Simulation summary

Q: What does r²SCAN with HSE06 band edges give for a Mn substitutional on Mg (MnMg) in rhombohedral Mg3TeO6 (#148) (in the growth that favours it most)?
A: The E_form at the VBM (q = +2) is -3.63 eV, the E_form at the VBM (q = +1) is -2.02 eV and the E_form at the VBM (q = -2) is 11.03 eV.

Task: estimate the r²SCAN result for monoclinic TlAsOF4 (#14).
Answer: As–F nearest-neighbor distance 1.75 Å, As–O nearest-neighbor distance 1.80 Å and Tl–F nearest-neighbor distance 2.81 Å

Task: estimate the r²SCAN result for Y2Cu2O5 (Pna21).
Answer: occupation n_4d per Y atom 1.2, DOS-weighted average of E − E_VBM over occupied Y 4d states -3.61 eV, occupation n_3d per Cu atom 9.2, DOS-weighted average of E − E_VBM over occupied Cu 3d states -2.32 eV, occupation n_2p per O atom 5.0 and DOS-weighted average of E − E_VBM over occupied O 2p states -3.11 eV

Task: estimate the r²SCAN + spin-orbit coupling result for Y2C3 (I-43d) (remark: The undoped crystal's own electrons and holes change the coefficient by 10 μV/K or more up to 10²¹ per cm³ at 300 K, up to 10²¹ at 600 K and up to 10²¹ at 900 K, and the second set's often at heavier doping and lower temperature too. Those values, of which some even have their sign reversed, hang on the overlap, and on giving electrons and holes the same relaxation time. r2SCAN can close a real gap. HSE06 gives these bands no gap).
Answer: intrinsic charge-carrier density (ni, 300 K) 4.9e+20 cm⁻³, intrinsic charge-carrier density (ni, 600 K) 7.3e+20 cm⁻³ and intrinsic charge-carrier density (ni, 900 K) 1e+21 cm⁻³

Q: What does r²SCAN+rVV10 shifted to the HSE06 gap give for monoclinic UH8C14O6 (#12)?
A: The refractive index n (λ → ∞) is 1.89, the optical permittivity ε_opt is 3.56, the index of refraction at 589 nm is 1.99, the Δn(λ → ∞) is 0.577, the birefringence Δn at 589 nm is 0.750 and the energy at which direct absorption first reaches 1 per micrometre is 3.02 eV.

Q: What does r²SCAN give for monoclinic NbFr3F7 (#8)?
A: The main component Vzz of the EFG tensor at Nb is -18.1 ×10²¹ V/m², the asymmetry parameter of the electric field gradient at Nb is 0.05, the absolute value of the nuclear quadrupole coupling constant of niobium is 140 MHz and the highest nuclear quadrupole resonance frequency of niobium is 23.3 MHz.

Task: estimate the HSE06 result for a Sn substitutional on Sb (SnSb) in monoclinic BiSb7Te12 (#12) (site 8j at 0.15 0.38 0.19).
Answer: acceptor level (0/-) above Ev 0.00 eV and acceptor level (0/-) below Ec 0.48 eV

Q: What does PET-OMat-S (machine-learned potential) give for tetragonal Sn2NiFeNb2 (#122)?
A: The formation energy from the elements is -0.25 eV per atom.